{"formula": "rocksalt potassium chloride", "xc": "r²SCANh", "zone-center transverse-optic mode frequency ωTO [cm⁻¹]": 145, "lab value": "zone-centre TO phonon = 144 cm⁻¹ (298 K, infrared absorption)"}